DFT results

Q: What does r2SCAN+rVV10 shifted to the HSE06 gap give for monoclinic C12H15NO (space group P21)?
A: The refractive index at 589 nm for light polarized along b is 1.63, the n (λ = 589 nm, E at 34° to a) is 1.63 and the n (λ = 589 nm, E at 46° to c) is 1.74.

Q: What does r2SCAN+U shifted to the HSE06 gap give for trigonal silver nickel iridium fluoride (AgNiIrF6) (space group P-31c)?
A: The index of refraction at 589 nm for light polarized perpendicular to the c-axis is 1.68 and the n_c(589 nm) is 1.65.

Q: What does r2SCAN+rVV10 shifted to the HSE06 gap give for Rb2CeBr4Cl2 (space group C2/m)?
A: The n (λ = 589 nm, E at 41° to c) is 1.91, the n (λ = 589 nm, E at 36° to a) is 1.98 and the refractive index at 589 nm for light polarized along b is 2.03.

Task: estimate the r2SCAN+rVV10 shifted to the HSE06 gap result for triclinic C6H6NO8PrS (space group P-1).
Answer: n (λ = 589 nm, E at 19° to a) 1.62, refractive index at 589 nm for light polarized at 6° to b 1.81 and n (λ = 589 nm, E at 20° to c) 2.03

Task: estimate the r2SCAN+rVV10 shifted to the HSE06 gap result for monoclinic Ba4PSe2Cl (space group P2/m).
Answer: n (λ = 589 nm, E at 54° to c) 2.40, refractive index at 589 nm for light polarized along b 2.42 and n (λ = 589 nm, E at 35° to a) 2.64

Task: estimate the r2SCAN+rVV10 shifted to the HSE06 gap result for PbGa2Br4 (space group Cmmm).
Answer: refractive index n along [100] at λ = 589 nm 2.56, refractive index at 589 nm for light polarized along b 2.59 and n_c(589 nm) 2.62

Task: estimate the r2SCAN+rVV10 shifted to the HSE06 gap result for C4H8Cd3N6O10S2 (space group P21/c).
Answer: refractive index at 589 nm for light polarized along b 1.58, n(589 nm) for E ⊥ bc 1.69 and n_c(589 nm) 1.73

Task: estimate the r2SCAN shifted to the HSE06 gap result for orthorhombic TmSeF (space group Pnma).
Answer: refractive index n along [100] at λ = 589 nm 2.42, refractive index at 589 nm for light polarized along b 2.17 and n_c(589 nm) 2.22

Q: What does r2SCAN+rVV10 shifted to the HSE06 gap give for C6H10N4O8S2Zn (space group P-1)?
A: The n (λ = 589 nm, E at 22° to a) is 1.58, the refractive index at 589 nm for light polarized at 58° to b is 1.75 and the refractive index at 589 nm for light polarized at 32° to b is 1.77.

Q: What does r2SCAN shifted to the HSE06 gap give for monoclinic Pb3CuGe5O14 (space group C2/c)?
A: The n (λ = 589 nm, E at 23° to a) is 1.92, the refractive index at 589 nm for light polarized along b is 1.95 and the n (λ = 589 nm, E at 11° to c) is 1.96.

Q: What does r2SCAN shifted to the HSE06 gap give for rhombohedral sodium yttrium indium oxide (Na4Y3InO8) (space group R-3m)?
A: The index of refraction at 589 nm for light polarized perpendicular to the c-axis is 1.88 and the n_c(589 nm) is 1.79.

Task: estimate the r2SCAN+U shifted to the HSE06 gap result for monoclinic manganese niobium oxide (MnNb2O6) (space group C2/m).
Answer: n (λ = 589 nm, E at 3° to c) 2.11, refractive index at 589 nm for light polarized along b 2.11 and refractive index (589 nm, nearly ⊥ bc plane) 2.32